Calculations on orthorhombic Ga$_{2}$Al$_{2}$PAs$_{3}$ (Fmm2, #42) (under biaxial strain of +1.5% in the (001) plane, other dimensions fixed) with PBEsol (remark: without LO-TO splitting) yield a highest zone-center phonon frequency of 395 cm⁻¹. With r2SCANh, we obtain for triclinic K$_{7}$NaNb$_{8}$O$_{16}$F$_{16}$ (P1, #1) (remark: without LO-TO splitting) a highest zone-center phonon frequency of 982 cm⁻¹. Calculations on α-ZnC$_{2}$O$_{4}$·2H$_{2}$O with r2SCAN+rVV10 (remark: without LO-TO splitting) yield a highest zone-center phonon frequency of 3502 cm⁻¹. With r2SCAN, we obtain for A15 trichromium silicide (-3.6% equibiaxial strain in (001)) (remark: without LO-TO splitting) a highest zone-center phonon frequency of 496 cm⁻¹.